Compound & Space group & Functional & Remark & Result \\
\hline
La$_{4}$InSnGe$_{4}$ & P4/m, #83 & r2SCAN & - & volume of the unit cell (10 atoms) 264.9 Å³ \\
H$_{8}$N$_{2}$ClF & F-43m, #216 & PET-MAD-S 1.6+D3(BJ) (machine-learned potential) & - & unit-cell volume (48 atoms) 365.7 Å³; volume per atom 7.618 Å³ \\
MgBe$_{2}$As$_{2}$ & P-3m1, #164 & PBEsol & - & unit-cell volume (Z = 1) 78.38 Å³; volume per atom 15.68 Å³ \\
FePtGeSi & P2$_{1}$, #4 & PBE & doubtful & volume of the conventional unit cell 109.4 Å³; number of formula units Z 2 \\
TiNb2C2 & C2/c & r2SCAN & - & unit cell volume 257.6 Å³; number of atoms in the cell 20; volume per atom 12.88 Å³ \\
CaPdBr$_{6}$ & R-3, #148 & PET-MAD-S 1.6 (machine-learned potential) & - & conventional cell volume (hexagonal axes) 690.5 Å³; number of atoms in the cell 24 \\
Ca$_{2}$Mg$_{3}$Si & R-3m, #166 & PET-OMAD-S (machine-learned potential) & - & conventional cell volume (hexagonal axes) 436.5 Å³; number of formula units Z 3 \\
ZnGeO3 & R32 & HSE06 & - & unit cell volume (hexagonal axes) 293.1 Å³; number of formula units Z 6 \\
HfZr$_{5}$N$_{5}$ & C2/m, #12 & PET-OMAD-S (machine-learned potential) & - & volume of the unit cell (22 atoms) 281.4 Å³ \\
TiCuAl & P6$_{3}$/mmc, #194 & r2SCAN & - & conventional cell volume (6 atoms) 87.25 Å³ \\
TiSnS2Se2 & C2 & r2SCAN & - & unit-cell volume (Z = 2) 346.2 Å³ \\
δ′-Ti$_{2}$N & I4$_{1}$/amd, #141 & PBEsol & - & unit cell volume (Z = 4) 148.5 Å³ \\
In$_{3}$PAs$_{2}$ & I-4m2, #119 & GFN1-xTB (tight binding) & - & volume of the conventional unit cell (12 atoms) 330.3 Å³ \\
Sc4ZrN5 & P63/mmc & r2SCAN & - & unit cell volume 230.0 Å³; number of formula units Z 2; volume per atom 11.50 Å³ \\
SrPdF$_{5}$ & Immm, #71 & SevenNet-0 (machine-learned potential) & doubtful: it relaxed to a cell whose proportions differ from the given one's by over 8% & volume of the conventional unit cell 250.7 Å³; number of formula units Z 2; volume per atom 17.91 Å³ \\
C$_{12}$H$_{30}$N$_{8}$O$_{6}$Pt & P-1, #2 & r2SCAN+rVV10 & - & unit cell volume (57 atoms) 465.7 Å³ \\